CeZr₂MoO₈ (Cmmm, orthorhombic) / r²SCAN+U / enthalpy of formation -3.25 eV/atom
Ti₅MoRu₄ (P4/mmm, tetragonal) / BEEF-vdW (remark: doubtful: it includes the strain energy of another functional's geometry) / enthalpy of formation -0.61 eV/atom